We ran r2SCAN meta-GGA on IrCuBiO₆ (#7) and found that its net magnetic moment is 0.00 μB per formula unit. When Ti2CoGa (F-43m) is calculated with TASK (remark: doubtful), the magnetic moment per formula unit is 2.02 μB.